DFT results

1. Ti8RhCu3 (P4/mmm): r2SCAN unit cell volume 183.1 Å³, number of atoms in the cell 12
2. 2H-GaP: BLYP+D3 unit cell volume (4 atoms) 86.10 Å³
3. Li2SiS3 (Cmc21): LDA unit cell volume (Z = 4) 446.8 Å³
4. RuNiSi (F-43m): PBE unit cell volume (12 atoms) 167.6 Å³
5. Zr2ScRhCu2Al3 (Amm2): PBEsol unit cell volume (18 atoms) 297.2 Å³, volume per atom 16.51 Å³
6. ScGe2TaO6 (Amm2): PET-MAD-S 1.6+D3(BJ) (machine-learned potential) unit cell volume (20 atoms) 265.3 Å³
7. SbS2 (C2/m): HSE06+D3(BJ) unit cell volume (24 atoms) 531.1 Å³
8. BaCuAs (P63/mmc): PBEsol unit cell volume (6 atoms) 144.9 Å³